Calculated properties

GGA-PBEsol gives AlTi (Cmme) (remark: doubtful: it relaxed to a cell whose proportions differ from the given one's by over 8%) a unit-cell volume of 129.0 Å³, a number of atoms in the cell of 8 and a volume per atom of 16.13 Å³.

r²SCAN0 gives monoclinic Y2O3 (C2/m) a unit cell volume of 407.4 Å³ and a number of formula units Z of 6.

GGA-PBEsol predicts that BaCdOS (P6_3mc) has a unit cell volume of 184.6 Å³ and a number of formula units Z of 2.

GGA-PBEsol predicts that Ta3Ag (Pm-3n) has a conventional cell volume (8 atoms) of 139.3 Å³.

r²SCAN gives TiNi4P2 (P4_2/mnm) a cell volume V (Z = 2) of 161.3 Å³.

r²SCAN+rVV10 gives BaSr3Bi2O (I4mm) a unit cell volume (14 atoms) of 456.5 Å³.

r²SCAN+U gives Fe2(SO4)2F3 (P-1) a volume of the conventional unit cell (15 atoms) of 216.8 Å³.

LDA gives MoCo2 (Fd-3m) (remark: doubtful) a unit-cell volume (Z = 8) of 272.4 Å³.

LAK predicts that Sr2RuBiO6 (Fm-3m) (remark: not the ground state) has a volume of the conventional unit cell of 601.9 Å³ and a number of formula units Z of 4.

GGA-PBE predicts that Mg4SnN4 (P-43m) has a volume of the unit cell of 120.8 Å³ and a number of formula units Z of 1.

r²SCAN+U+rVV10 gives Co2P2O7 (C2/m) a unit-cell volume of 235.8 Å³, a number of formula units Z of 2 and a volume per atom of 10.72 Å³.

SevenNet-0 (machine-learned potential) gives CoRh2Pd12 (C2/m) a volume of the unit cell (30 atoms) of 451.3 Å³.

optB88-vdW gives orthorhombic ZnSiN2 (Pna2_1) a cell volume V (16 atoms) of 168.0 Å³.

PET-OMAD-S (machine-learned potential) predicts that TiPd4 (I4/m) has a unit cell volume (10 atoms) of 145.5 Å³.

GGA-PBE gives zinc blende GaSb a unit cell volume of 239.5 Å³ and a number of atoms in the cell of 8.

PET-OMat-S (machine-learned potential) gives LaTaO4 (P2/c) a unit cell volume (Z = 2) of 168.6 Å³.

PET-MAD-S 1.6 (machine-learned potential) predicts that HgCdS2 (P4/mmm) has a cell volume V of 82.74 Å³ and a number of formula units Z of 1.

HSE06+D3 predicts that Sr2Cd3I10 (C2/m) has a volume of the conventional unit cell (Z = 2) of 1067 Å³.

r²SCAN predicts that scheelite LiGdF4 has a cell volume (Z = 4) of 297.1 Å³.

MACE-MPA-0 (machine-learned potential) gives Ca2AuScO4 (P4/mmm) a unit cell volume of 113.0 Å³ and a number of atoms in the cell of 8.

GGA-PBEsol predicts that Hf2Nb2CN3 (P4/mmm) has a unit-cell volume (8 atoms) of 88.78 Å³.

GGA-PBE predicts that NbMoCr2N2 (P4mm) has a unit cell volume (6 atoms) of 65.78 Å³ and a volume per atom of 10.96 Å³.

SevenNet-l3i5 (machine-learned potential) predicts that CsMgZn3P3 (Pmm2) has a conventional cell volume (8 atoms) of 182.0 Å³ and a volume per atom of 22.74 Å³.

r²SCAN+rVV10 gives NaAgI2 (I-42d) a volume of the unit cell (Z = 4) of 618.1 Å³.

GGA-PBEsol gives Ti2Pt2S5O3 (Cm) a cell volume of 363.9 Å³, a number of formula units Z of 2 and a volume per atom of 15.16 Å³.

r²SCAN+rVV10 predicts that Mg2SbI (R-3m) has a cell volume V (hexagonal axes, Z = 3) of 341.4 Å³.

r²SCAN gives Rb2Te3O7 (P-1) a unit cell volume (Z = 2) of 466.6 Å³ and a volume per atom of 19.44 Å³.

r²SCAN predicts that Ca2YTaO6 (P2_1/c) has a volume of the unit cell (Z = 2) of 261.4 Å³.

r²SCAN+rVV10 gives C17H18N4S (P-1) a unit cell volume of 761.6 Å³, a number of atoms in the cell of 80 and a volume per atom of 9.520 Å³.

SevenNet-0 (machine-learned potential) predicts that YGaAl4N6 (P3m1) has a unit cell volume of 144.1 Å³ and a number of atoms in the cell of 12.

GGA-PBEsol predicts that γ-Zn3P2O8 has a unit-cell volume of 320.6 Å³ and a number of atoms in the cell of 26.

LDA gives Ga2Te5 (I4/m) a unit cell volume of 407.1 Å³ and a number of formula units Z of 2.